Calculated properties

| compound | symmetry | case | experiment | theory | remark | result |
|---|---|---|---|---|---|---|
| rhombohedral Ca$_3$Y$_3$MgSe$_8$ | R-3m, rhombohedral | - | - | r2SCAN+rVV10 | - | modulus of rigidity 37.7 GPa; E 93.4 GPa; Poisson's ratio (μ) 0.24; D$_{calc}$ 4.49 g/cm³; bulk modulus 59.5 GPa; Ranganathan–Ostoja-Starzewski anisotropy index 0.72 |
| Au3Ga2B | Pmm2 | - | - | DFT (PBEsol) | - | ΔE$_f$ 0.18 eV atom⁻¹ |
| orthorhombic AuAsS | Pca2$_1$, orthorhombic | Cl$_{S}$ | - | HSE06 hybrid DFT | further charges may be stable | trap level E$_t$ − E$_v$ (-/+) 0.59 eV; trap depth E$_c$ − E$_t$ (-/+) 0.26 eV |
| Y6N5 | C2/m | neutral N vacancy, site 4h at 0 0.17 0.5, N-rich | - | r2SCAN meta-GGA | - | formation energy E$_f$ 4.35 eV |
| rhombohedral Sb$_2$Te$_2$Se | R3m, rhombohedral | - | - | r2SCAN+rVV10 | - | average frequency weighted by the Sb partial VDOS 87 cm-1; average frequency weighted by the Te partial VDOS 92 cm-1; average frequency weighted by the Se partial VDOS 101 cm-1 |
| PuPt5 | F-43m | - | - | r2SCAN meta-GGA | - | 6d-projected local density of states at the Fermi level per eV per plutonium atom 0.45; 5f-projected local density of states at the Fermi level per eV per plutonium atom 1.27; 5d-projected local density of states at the Fermi level per eV per platinum atom 0.56 |
| monoclinic LaBiO$_4$ | C2/c, monoclinic | - | - | r2SCAN meta-GGA | - | static dielectric constant ε$_0$ 17.4 |
| WMo5 | Cmmm | - | - | DFT (PBEsol) | - | min. optical phonon freq. at Γ (imag. as negative) 129.1 cm-1 |
| triclinic C$_{10}$H$_{12}$N$_6$O$_4$S$_2$ | P-1, triclinic | - | - | r2SCAN+rVV10 | - | 2p orbital population per N atom (occupied states) 3.8; occupied N 2p band center relative to the valence band maximum -4.50 eV; 3p orbital population per S atom (occupied states) 2.7; occupied S 3p band center relative to the valence band maximum -4.71 eV |
| AuIn2 | I4/mcm | - | AuIn2 (Fm-3m): formation enthalpy = -18 kcal/mol (298.15 K) | DFT (PBEsol) | - | ΔE$_f$ -0.18 eV atom⁻¹ |
| NaCO₂Cl | C2/m | - | - | HSE06 hybrid DFT | - | calculated smallest direct gap 6.09 eV; calculated E$_g$^SOC 6.04 eV |
| hexagonal Ga$_2$(SeO$_3$)$_3$ (gallium selenite) | P6$_3$/m, hexagonal | - | - | r2SCAN meta-GGA | - | one-dimensional rms displacement of Ga atoms at 298 K 0.094 angstrom; one-dimensional rms displacement of Se atoms at 298 K 0.096 angstrom; one-dimensional rms displacement of O atoms at 298 K 0.108 angstrom |
| W2NiAl3 | R-3m | -1.5% uniaxial strain along [0001] | - | CHGNet 0.3.0 (machine-learned potential) | without LO-TO splitting | top zone-centre optical mode 487 cm-1 |
| hexagonal ScRh$_3$Ge$_2$ | P6$_3$/mmc, hexagonal | - | - | r2SCAN meta-GGA | - | bare Drude plasma energy 5.09 eV; lowest of the three principal unscreened plasma energies 3.11 eV; lowest plasmon energy 20.46 eV; total solar absorptance of an opaque surface 45 %; T$_{lum}$ (film thickness 10 nm) 29 %; width of the energy range where the principal components of Re ε differ in sign 0.00 eV |
| monoclinic GaAl$_2$As$_3$ | Cc, monoclinic | electrons | - | r2SCAN + spin-orbit coupling | - | thermopower S with 1e+18 carriers/cm³ at 900 K -654 μV K⁻¹; thermopower S with 1e+19 carriers/cm³ at 900 K -456 μV K⁻¹; thermopower S with 1e+20 carriers/cm³ at 900 K -267 μV K⁻¹; thermopower S with 1e+21 carriers/cm³ at 900 K -124 μV K⁻¹ |
| cubic HfCoNiZn | F-43m, cubic | - | - | r2SCAN meta-GGA | - | reflectance dip wavelength 390 nm; R at the reflectance dip 36 % |
| In4Al2P3As3 | R3 | - | - | HSE06 hybrid DFT | - | calculated widest band gap in the vicinity of the Fermi level 1.371 eV; calculated highest occupied to lowest unoccupied eigenvalue gap 1.371 eV |
| orthorhombic Ni$_2$Si(001)/cubic ZnTe(110) stack | - | - | - | r2SCAN+rVV10 with HSE06 band edges | this method failed a lab check: a barrier's change between two metals on one substrate | n-type Schottky barrier 0.96 eV; p-type Schottky barrier 1.07 eV |
| Rh2AlSi2 | P-3m1 | (11-20) surface | - | r2SCAN meta-GGA | - | work function Φ 4.92 eV |
| orthorhombic CaO$_2$ (calcium peroxide) | Pna2$_1$, orthorhombic | - | - | PET-MAD-S 1.6 (machine-learned potential) | - | volume per atom 12.4 A^3/atom |
| Rb2CaCl2I2 | I4/mmm | - | - | LAK | - | ΔE$_f$ -2.27 eV atom⁻¹ |
| La5In2Si | Pbam | - | - | r2SCAN meta-GGA | - | absorption cross section per unit volume of a small sphere in water from 400 to 700 nm 17 μm²/μm³; absorption cross section per unit volume of a small sphere in water from 700 to 1350 nm 5.0 μm²/μm³ |
| monoclinic YAg$_3$In$_2$ | C2/m, monoclinic | - | - | r2SCAN meta-GGA | - | shortest Ag–In bond length 2.72 angstrom; shortest Y–Ag bond length 3.21 angstrom |
| tetragonal URhIn$_5$ | P4/mmm, tetragonal | - | - | r2SCAN meta-GGA | - | electric field gradient V$_{zz}$ at Rh -1.84 ×10²¹ V/m²; η of the EFG at Rh 0.00 |